{"compound": "Zn4SSe3", "space_group": "I-42m", "method": "PET-MAD-S 1.6+D3(BJ) (machine-learned potential)", "unit cell volume [Å³]": 344.6, "number of formula units Z": 2}